compound; space group; theory; result
tetragonal BRh3Sn; #140; r2SCAN; "energy above hull 0.0 meV/atom; cohesive energy 5.60 eV/atom; states at Fermi level 0.27 per eV per atom; unenhanced Sommerfeld coefficient 3.20 mJ/(mol K²); density 10.45 g/cm³; formation energy with spin-orbit coupling -0.444 eV/atom"
Zr3Co8Au; P3m1; r2SCAN; "energy above hull 52 meV/atom; cohesive energy 5.07 eV/atom; states at Fermi level 1.02 per eV per atom; unenhanced Sommerfeld coefficient 28.7 mJ/(mol K²); density 9.51 g/cm³; formation energy with spin-orbit coupling -0.221 eV/atom"
Y2SeS; R3m; r2SCAN; "energy above hull 0.0 meV/atom; cohesive energy 5.58 eV/atom; states at Fermi level 0.12 per eV per atom; unenhanced Sommerfeld coefficient 1.12 mJ/(mol K²); density 5.28 g/cm³"
orthorhombic Hf2Ni2Si3; #63; r2SCAN; "energy above hull 52 meV/atom; cohesive energy 5.91 eV/atom; states at Fermi level 0.36 per eV per atom; unenhanced Sommerfeld coefficient 5.88 mJ/(mol K²); density 9.26 g/cm³; formation energy with spin-orbit coupling -0.758 eV/atom"
ZrNi4Ge2; P42/mnm; r2SCAN; "energy above hull 31 meV/atom; cohesive energy 5.05 eV/atom; states at Fermi level 0.74 per eV per atom; unenhanced Sommerfeld coefficient 12.18 mJ/(mol K²); density 8.49 g/cm³"
hexagonal Ca2IZn2; #194; r2SCAN+rVV10; "energy above hull 0.0 meV/atom; cohesive energy 2.61 eV/atom; states at Fermi level 0.45 per eV per atom; unenhanced Sommerfeld coefficient 5.25 mJ/(mol K²); density 4.13 g/cm³; formation energy with spin-orbit coupling -0.750 eV/atom"
Ta6VOs; I4/mmm; r2SCAN; "energy above hull 19 meV/atom; cohesive energy 7.77 eV/atom; states at Fermi level 0.76 per eV per atom; unenhanced Sommerfeld coefficient 14.24 mJ/(mol K²); density 16.29 g/cm³; formation energy with spin-orbit coupling -0.213 eV/atom"
Pd5SbSe2; I4/mmm; r2SCAN+rVV10; "energy above hull 69 meV/atom; cohesive energy 4.15 eV/atom; states at Fermi level 0.55 per eV per atom; unenhanced Sommerfeld coefficient 10.40 mJ/(mol K²); density 9.19 g/cm³; formation energy with spin-orbit coupling -0.337 eV/atom"
monoclinic CoPt3; #12; r2SCAN; "energy above hull 52 meV/atom; cohesive energy 5.52 eV/atom; states at Fermi level 0.97 per eV per atom; unenhanced Sommerfeld coefficient 9.12 mJ/(mol K²); density 18.48 g/cm³; formation energy with spin-orbit coupling -0.072 eV/atom"
hexagonal CuLi2P; #194; r2SCAN; "energy above hull 0.0 meV/atom; cohesive energy 3.24 eV/atom; states at Fermi level 0.09 per eV per atom; unenhanced Sommerfeld coefficient 0.84 mJ/(mol K²); density 3.37 g/cm³"
monoclinic Cr4CuO12; #5; r2SCAN+U; "energy above hull 106 meV/atom; states at Fermi level 0.04 per eV per atom; unenhanced Sommerfeld coefficient 1.5 mJ/(mol K²); density 3.30 g/cm³"
orthorhombic Cu2InSn; #38; r2SCAN; "energy above hull 79 meV/atom; cohesive energy 3.31 eV/atom; states at Fermi level 0.30 per eV per atom; unenhanced Sommerfeld coefficient 2.80 mJ/(mol K²); density 8.42 g/cm³; formation energy with spin-orbit coupling 0.050 eV/atom"
tetragonal CrCu2Ni5; #139; r2SCAN; "energy above hull 38 meV/atom; cohesive energy 4.28 eV/atom; states at Fermi level 0.68 per eV per atom; unenhanced Sommerfeld coefficient 12.88 mJ/(mol K²); density 8.96 g/cm³"
tetragonal Ni12Si3V; #123; r2SCAN; "energy above hull 5 meV/atom; cohesive energy 5.04 eV/atom; states at Fermi level 0.30 per eV per atom; unenhanced Sommerfeld coefficient 11.4 mJ/(mol K²); density 8.29 g/cm³"
AcCuO3; Pm-3m; r2SCAN; "energy above hull 0.0 meV/atom; cohesive energy 5.47 eV/atom; states at Fermi level 0.07 per eV per atom; unenhanced Sommerfeld coefficient 0.80 mJ/(mol K²); density 9.38 g/cm³; formation energy with spin-orbit coupling -2.272 eV/atom"
hexagonal GaMnRh; #194; r2SCAN; "energy above hull 8 meV/atom; cohesive energy 4.38 eV/atom; states at Fermi level 0.39 per eV per atom; unenhanced Sommerfeld coefficient 2.73 mJ/(mol K²); density 8.88 g/cm³"
monoclinic Ca2O6PtRu; #12; r2SCAN; "energy above hull 70 meV/atom; cohesive energy 5.19 eV/atom; states at Fermi level 0.03 per eV per atom; unenhanced Sommerfeld coefficient 0.7 mJ/(mol K²); density 6.74 g/cm³; formation energy with spin-orbit coupling -1.880 eV/atom"
orthorhombic Ga3Ru4Sc; #47; r2SCAN; "energy above hull 25 meV/atom; cohesive energy 5.15 eV/atom; states at Fermi level 0.61 per eV per atom; unenhanced Sommerfeld coefficient 11.44 mJ/(mol K²); density 9.66 g/cm³"
orthorhombic CuNi2Pd2; #65; r2SCAN; "energy above hull 114 meV/atom; cohesive energy 4.22 eV/atom; states at Fermi level 0.99 per eV per atom; unenhanced Sommerfeld coefficient 11.70 mJ/(mol K²); density 10.3 g/cm³"
orthorhombic GaMgSr3; #63; r2SCAN; "energy above hull 65 meV/atom; cohesive energy 2.16 eV/atom; states at Fermi level 0.69 per eV per atom; unenhanced Sommerfeld coefficient 8.10 mJ/(mol K²); density 3.22 g/cm³"
tetragonal CuLaY; #107; r2SCAN; "energy above hull 80 meV/atom; cohesive energy 4.06 eV/atom; states at Fermi level 1.04 per eV per atom; unenhanced Sommerfeld coefficient 7.35 mJ/(mol K²); density 5.90 g/cm³"
Na2TlIn6; R-3m; r2SCAN; "energy above hull 36 meV/atom; cohesive energy 2.21 eV/atom; states at Fermi level 0.38 per eV per atom; unenhanced Sommerfeld coefficient 8.01 mJ/(mol K²); density 6.48 g/cm³; formation energy with spin-orbit coupling -0.137 eV/atom"
orthorhombic La2Pa2Te7; #44; r2SCAN+rVV10; "energy above hull 30 meV/atom; cohesive energy 5.02 eV/atom; states at Fermi level 0.11 per eV per atom; unenhanced Sommerfeld coefficient 2.9 mJ/(mol K²); density 7.71 g/cm³; formation energy with spin-orbit coupling -1.410 eV/atom"
hexagonal Ag3RuY10; #194; r2SCAN; "energy above hull 0.0 meV/atom; cohesive energy 4.25 eV/atom; states at Fermi level 0.87 per eV per atom; unenhanced Sommerfeld coefficient 28.7 mJ/(mol K²); density 5.75 g/cm³"